Simulation summary

Q: What does r2SCAN with spin-orbit coupling give for Cs2ZrF6 (space group P63mc)?
A: The r2SCAN spin splitting at the valence band maximum is 0.000 meV, the CB-edge spin splitting Δ_c from r2SCAN is 0.000 meV, the CBM Rashba splitting parameter calculated with r²SCAN is 0.00 eV Å and the valley splitting at the valence band maximum (r2SCAN) is 0.000 meV.

Task: estimate the PBE+SOC result for L10 CuAu.
Answer: calculated band gap 0.0 eV

Q: What does r²SCAN give for MoZnBa3O7 (space group Cmcm, #63)?
A: The mean atomic volume is 15 A^3/atom.

Q: What does r²SCAN give for Cu2NaF6 (space group Imma, #74)?
A: The max. atomic moment is 1.04 μ_B, the magnetisation μ_0M is 0.02 T, the absolute DOS spin polarization at E_F is 30 % and the FM stabilisation energy against the most favourable competing order is -52 meV per magnetic atom.